DFT results

At the r2SCAN level, DyCd [#221] shows a volume of the unit cell (Z = 1) of 51.56 Å³.

According to PBE, In4AlP2As3 [#160] has a volume of the unit cell (hexagonal axes, 30 atoms) of 811.6 Å³ and a volume per atom of 27.05 Å³.

According to LDA, Co2CuAgAl4 [#21] has a volume of the unit cell of 200.7 Å³ and a number of formula units Z of 2.

At the r2SCAN+D3 level, CaCuP2O7 [#14] shows a volume of the unit cell of 509.1 Å³ and a number of formula units Z of 4.